Q: What does r2SCAN give for ScZrPd2Sn2 [R3m]?
A: The average interband ε₂ between 800 and 2500 nm is 8.5.

Task: estimate the r2SCAN result for Zr3RhIr2Zn3 [P-62m].
Answer: average interband ε₂ between 800 and 2500 nm 39

Task: estimate the r2SCAN result for intermetallic Pd9InGa2 [P4/mmm].
Answer: average interband ε₂ between 800 and 2500 nm 27

Task: estimate the r2SCAN result for intermetallic WCrNiIr [Pmmm].
Answer: average interband ε₂ between 800 and 2500 nm 41

Task: estimate the r2SCAN result for MgHfIn2 [P4/mmm].
Answer: average interband ε₂ between 800 and 2500 nm 36

Q: What does r2SCAN give for ZrGaSb (zirconium gallium antimonide) [Fdd2]?
A: The average interband ε₂ between 800 and 2500 nm is 31.

Task: estimate the r2SCAN result for YMgRh4In2 [P4/mmm].
Answer: average interband ε₂ between 800 and 2500 nm 29

Q: What does r2SCAN give for La2Ag3Al5 [Ibam]?
A: The average interband ε₂ between 800 and 2500 nm is 30.

Task: estimate the r2SCAN result for Sc6SbP2S3 [C2/m].
Answer: average interband ε₂ between 800 and 2500 nm 13

Task: estimate the r2SCAN result for β-LiSn [I41/amd].
Answer: average interband ε₂ between 800 and 2500 nm 36

Q: What does r2SCAN give for intermetallic La4Ni2Sn5 [C2/m]?
A: The average interband ε₂ between 800 and 2500 nm is 25.

Task: estimate the r2SCAN result for ScPt [Pnma].
Answer: average interband ε₂ between 800 and 2500 nm 37